Simulation summary

Compound & Space group & Functional & Remark & Result \\
\hline
gadolinium niobate (GdNbO$_{4}$) & I4$_{1}$/amd, No. 141 & N12-SX & other calculations of this phase find no net moment & total magnetic moment per formula unit 7.00 μB \\
double perovskite strontium magnesium molybdate & I4/m, No. 87 & r²SCAN+rVV10 & - & total magnetic moment per formula unit 0.00 μB \\
ScCo$_{2}$RuB & P4/mmm, No. 123 & r²SCAN & - & total spin moment 1.88 μB/formula unit \\
Na2PdCl4 & P21/c & r²SCAN+rVV10 & - & net moment 0.00 μB/formula unit \\
HfZrVSe$_{6}$ & P3m1, No. 156 & PBEsol & another spin order may be lower & total magnetic moment 1.87 μB per formula unit \\
LiMn$_{10}$O$_{20}$ & C2/c, No. 15 & r²SCAN+U & - & total spin moment per formula unit 31.0 μB \\
NiPt$_{4}$ & I4/m, No. 87 & r²SCAN & - & total spin moment 2.49 μB per formula unit \\
Fe$_{3}$Ni$_{3}$Sb$_{4}$ & C2/m, No. 12 & r²SCAN+rVV10 & the magnetic order is undecided & magnetic moment 7.74 μB/formula unit \\
Ti$_{6}$InSb & Pm$\bar{3}$, No. 200 & r²SCAN & - & net magnetic moment 7.0 μB/formula unit \\
Pb$_{5}$HfO$_{8}$ & P2/m, No. 10 & r²SCAN+rVV10 & - & magnetic moment 0.00 μB/formula unit \\
Ca$_{6}$Ir$_{2}$Au & Immm, No. 71 & r²SCAN & - & net magnetic moment 0.30 μB/formula unit \\
RbSbV$_{2}$O$_{6}$ & I$\bar{4}$2m, No. 121 & WC & another spin order may be lower & magnetic moment per formula unit 1.75 μB \\
Ag$_{3}$In$_{2}$O$_{4}$ & R$\bar{3}$m, No. 166 & r²SCAN & - & total magnetic moment 0.00 μB/formula unit \\
spinel CuCr$_{4}$FeS$_{8}$ & - & BLYP & - & net magnetisation 7.05 μB per formula unit \\
CuMg2CrSe4 & Cmmm & r²SCAN+rVV10 & - & net magnetic moment 0.00 μB per formula unit \\
hexagonal Gd2O2S & P-3m1 & r²SCAN & - & total spin moment 0.00 μB per formula unit \\
HfFePd & P-62c & PBE & another spin order may be lower & magnetic moment per formula unit 2.17 μB \\
FeSbO$_{2}$F$_{2}$ & C2/c, No. 15 & r²SCAN+U & - & net magnetic moment 0.00 μB/formula unit \\
ferric selenite (Fe$_{2}$(SeO$_{3}$)$_{3}$) & P6$_{3}$/m, No. 176 & PBE0 & in its own antiferromagnetic order & magnetic moment per formula unit 0.00 μB \\
BaAuNiF6 & C2 & HLE16 & doubtful: the cells may be in different spin or electronic states, so their differences needn't come from the stated change; another spin order may be lower & magnetic moment 1.00 μB/formula unit \\
ZrIr & Pnma, No. 62 & r²SCAN & - & magnetic moment 0.00 μB/formula unit \\
CsNi2P2 & I4/mmm & r²SCAN & - & net magnetisation 0.00 μB per formula unit \\
TiMnFeGa & F$\bar{4}$3m, No. 216 & optB88-vdW & - & total spin moment per formula unit 1.94 μB \\
MnRh$_{8}$Pt$_{2}$ & C2/m, No. 12 & r²SCAN & - & magnetic moment 0.00 μB per formula unit \\